Formula & Symmetry & Method & Remark & Result \\
\hline
ordered YRh2Ga1.5Al0.5 & P-4m2 & DFT (r2SCAN) & - & E_hull 61 meV/atom; atomisation energy per atom 5.11 eV per atom; DOS at the Fermi level 0.46 per eV per atom; unenhanced Sommerfeld coefficient γ 5.45 mJ/(mol K²); density ρ 7.74 g/cm3 \\
Fr3Mn2O8 & R-3m & r²SCAN+U & - & E_hull 27 meV/atom; DOS at the Fermi level 0.53 per eV per atom; unenhanced Sommerfeld coefficient γ 16.1 mJ/(mol K²); density ρ 5.56 g/cm3; DFT+SOC formation energy -1.533 eV per atom \\
HfNbMnFe & F-43m & DFT (r2SCAN) & - & E_hull 162 meV/atom; atomisation energy per atom 5.18 eV per atom; DOS at the Fermi level 0.34 per eV per atom; unenhanced Sommerfeld coefficient γ 3.24 mJ/(mol K²); density ρ 10.75 g/cm3; DFT+SOC formation energy -0.014 eV per atom \\
Mg2Ag2In & C2/c & DFT (r2SCAN) & - & E_hull 18 meV/atom; atomisation energy per atom 2.47 eV per atom; DOS at the Fermi level 0.25 per eV per atom; unenhanced Sommerfeld coefficient γ 3.00 mJ/(mol K²); density ρ 6.54 g/cm3 \\
Hg2CuTi-type Fe2CrGa & - & DFT (r2SCAN) & - & E_hull 111 meV/atom; atomisation energy per atom 3.91 eV per atom; DOS at the Fermi level 0.80 per eV per atom; unenhanced Sommerfeld coefficient γ 7.52 mJ/(mol K²); density ρ 7.65 g/cm3 \\
MnCo2Zn & P4/mmm & DFT (r2SCAN) & - & E_hull 138 meV/atom; atomisation energy per atom 3.53 eV per atom; DOS at the Fermi level 1.05 per eV per atom; unenhanced Sommerfeld coefficient γ 9.88 mJ/(mol K²); density ρ 8.54 g/cm3 \\
Ag4InGa2 & Cmmm & DFT (r2SCAN) & - & E_hull 63 meV/atom; atomisation energy per atom 2.76 eV per atom; DOS at the Fermi level 0.32 per eV per atom; unenhanced Sommerfeld coefficient γ 5.39 mJ/(mol K²); density ρ 8.70 g/cm3 \\
Ca2PdAu & P2_1/m & DFT (r2SCAN) & - & E_hull 0.0 meV/atom; atomisation energy per atom 3.71 eV per atom; DOS at the Fermi level 0.35 per eV per atom; unenhanced Sommerfeld coefficient γ 3.28 mJ/(mol K²); density ρ 6.57 g/cm3; DFT+SOC formation energy -0.786 eV per atom \\
RhIr2Pd & R-3m & DFT (r2SCAN) & - & E_hull 67 meV/atom; atomisation energy per atom 5.90 eV per atom; DOS at the Fermi level 1.24 per eV per atom; unenhanced Sommerfeld coefficient γ 11.68 mJ/(mol K²); density ρ 17.34 g/cm3; DFT+SOC formation energy 0.032 eV per atom \\
ScRhSn2 & Cmcm & DFT (r2SCAN) & - & E_hull 45 meV/atom; atomisation energy per atom 4.63 eV per atom; DOS at the Fermi level 0.46 per eV per atom; unenhanced Sommerfeld coefficient γ 4.32 mJ/(mol K²); density ρ 7.87 g/cm3; DFT+SOC formation energy -0.631 eV per atom \\
Ca2Zn3InAl4 & P-4m2 & DFT (r2SCAN) & - & E_hull 46 meV/atom; atomisation energy per atom 2.83 eV per atom; DOS at the Fermi level 0.28 per eV per atom; unenhanced Sommerfeld coefficient γ 6.6 mJ/(mol K²); density ρ 4.10 g/cm3 \\
SmCr2B6 & Immm & DFT (r2SCAN) & - & E_hull 13 meV/atom; DOS at the Fermi level 0.33 per eV per atom; unenhanced Sommerfeld coefficient γ 6.93 mJ/(mol K²); density ρ 6.28 g/cm3; total moment (4f moments not included) 0.00 μB per formula unit \\
AgAl & Pmmn & DFT (r2SCAN) & - & E_hull 0.0 meV/atom; atomisation energy per atom 3.27 eV per atom; DOS at the Fermi level 0.21 per eV per atom; unenhanced Sommerfeld coefficient γ 0.98 mJ/(mol K²); density ρ 6.85 g/cm3 \\
Mg2TaAlB8 & P6/mmm & DFT (r2SCAN) & - & E_hull 15 meV/atom; atomisation energy per atom 5.72 eV per atom; DOS at the Fermi level 0.16 per eV per atom; unenhanced Sommerfeld coefficient γ 4.7 mJ/(mol K²); density ρ 5.20 g/cm3; DFT+SOC formation energy -0.347 eV per atom \\
MgTaIr2 & I4/mmm & DFT (r2SCAN) & - & E_hull 0.0 meV/atom; atomisation energy per atom 6.66 eV per atom; DOS at the Fermi level 0.22 per eV per atom; unenhanced Sommerfeld coefficient γ 2.04 mJ/(mol K²); density ρ 15.91 g/cm3; DFT+SOC formation energy -0.670 eV per atom \\
ordered RuGa0.75Al0.25 & Pmmm & DFT (r2SCAN) & - & E_hull 2 meV/atom; atomisation energy per atom 5.09 eV per atom; DOS at the Fermi level 0.83 per eV per atom; unenhanced Sommerfeld coefficient γ 3.92 mJ/(mol K²); density ρ 9.91 g/cm3 \\
SrCa2Pd & Pnma & DFT (r2SCAN) & - & E_hull 26 meV/atom; atomisation energy per atom 2.90 eV per atom; DOS at the Fermi level 0.53 per eV per atom; unenhanced Sommerfeld coefficient γ 4.96 mJ/(mol K²); density ρ 3.36 g/cm3 \\
Mg4Ag3Ga & P4/mmm & DFT (r2SCAN) & - & E_hull 13 meV/atom; atomisation energy per atom 2.48 eV per atom; DOS at the Fermi level 0.28 per eV per atom; unenhanced Sommerfeld coefficient γ 5.28 mJ/(mol K²); density ρ 5.61 g/cm3 \\
Y2ScGa6 & P6/mmm & DFT (r2SCAN) & - & E_hull 28 meV/atom; atomisation energy per atom 3.95 eV per atom; DOS at the Fermi level 0.38 per eV per atom; unenhanced Sommerfeld coefficient γ 8.01 mJ/(mol K²); density ρ 5.89 g/cm3 \\
HfTi2AlN & Cmcm & DFT (r2SCAN) & - & E_hull 0.0 meV/atom; atomisation energy per atom 5.90 eV per atom; DOS at the Fermi level 0.45 per eV per atom; unenhanced Sommerfeld coefficient γ 5.35 mJ/(mol K²); density ρ 7.10 g/cm3; DFT+SOC formation energy -1.076 eV per atom \\
YSc3Ir4 & P4/mmm & DFT (r2SCAN) & - & E_hull 39 meV/atom; atomisation energy per atom 6.61 eV per atom; DOS at the Fermi level 0.29 per eV per atom; unenhanced Sommerfeld coefficient γ 5.52 mJ/(mol K²); density ρ 11.83 g/cm3; DFT+SOC formation energy -0.997 eV per atom \\
Sc3Au4Al2 & C2/m & DFT (r2SCAN) & - & E_hull 44 meV/atom; atomisation energy per atom 4.46 eV per atom; DOS at the Fermi level 0.46 per eV per atom; unenhanced Sommerfeld coefficient γ 9.72 mJ/(mol K²); density ρ 9.72 g/cm3; DFT+SOC formation energy -0.835 eV per atom \\
Yb4Rh7Sb6 & Im-3m & DFT (r2SCAN) & - & E_hull 0.0 meV/atom; atomisation energy per atom 4.51 eV per atom; DOS at the Fermi level 1.44 per eV per atom; unenhanced Sommerfeld coefficient γ 57.5 mJ/(mol K²); density ρ 10.74 g/cm3; DFT+SOC formation energy -0.900 eV per atom \\
CrFe2Ru & P4/mmm & DFT (r2SCAN) & - & E_hull 99 meV/atom; atomisation energy per atom 4.68 eV per atom; DOS at the Fermi level 0.96 per eV per atom; unenhanced Sommerfeld coefficient γ 9.08 mJ/(mol K²); density ρ 8.59 g/cm3 \\
Fe3RhPt12 & P4/mmm & DFT (r2SCAN) & - & E_hull 12 meV/atom; atomisation energy per atom 5.70 eV per atom; DOS at the Fermi level 0.92 per eV per atom; unenhanced Sommerfeld coefficient γ 34.6 mJ/(mol K²); density ρ 18.42 g/cm3; DFT+SOC formation energy -0.212 eV per atom \\
TmPdSn & P-62m & DFT (r2SCAN) & 4f levels left out & E_hull 0.0 meV/atom; DOS at the Fermi level 0.33 per eV per atom; unenhanced Sommerfeld coefficient γ 2.37 mJ/(mol K²); density ρ 10.38 g/cm3; DFT+SOC formation energy -0.976 eV per atom \\
La2MnPd3As4 & P-4m2 & DFT (r2SCAN) & - & E_hull 34 meV/atom; atomisation energy per atom 4.47 eV per atom; DOS at the Fermi level 0.37 per eV per atom; unenhanced Sommerfeld coefficient γ 8.7 mJ/(mol K²); density ρ 7.96 g/cm3 \\
Nb5CrRu4 & P4/mmm & DFT (r2SCAN) & - & E_hull 66 meV/atom; atomisation energy per atom 6.29 eV per atom; DOS at the Fermi level 0.52 per eV per atom; unenhanced Sommerfeld coefficient γ 12.3 mJ/(mol K²); density ρ 9.79 g/cm3 \\
Zr3GeC & Cmcm & DFT (r2SCAN) & - & E_hull 0.0 meV/atom; atomisation energy per atom 6.62 eV per atom; DOS at the Fermi level 0.49 per eV per atom; unenhanced Sommerfeld coefficient γ 5.80 mJ/(mol K²); density ρ 6.79 g/cm3 \\
MgNi2Ge & Cmcm & DFT (r2SCAN) & - & E_hull 106 meV/atom; atomisation energy per atom 3.98 eV per atom; DOS at the Fermi level 0.32 per eV per atom; unenhanced Sommerfeld coefficient γ 3.00 mJ/(mol K²); density ρ 6.57 g/cm3 \\
Ir4Pt & Immm & DFT (r2SCAN) & - & E_hull 45 meV/atom; atomisation energy per atom 6.79 eV per atom; DOS at the Fermi level 0.98 per eV per atom; unenhanced Sommerfeld coefficient γ 11.55 mJ/(mol K²); density ρ 22.22 g/cm3; DFT+SOC formation energy 0.044 eV per atom \\
Ba8IrPt2Au & Cmmm & DFT (r2SCAN) & - & E_hull 3 meV/atom; atomisation energy per atom 3.75 eV per atom; DOS at the Fermi level 0.34 per eV per atom; unenhanced Sommerfeld coefficient γ 9.7 mJ/(mol K²); density ρ 5.88 g/cm3; DFT+SOC formation energy -0.530 eV per atom \\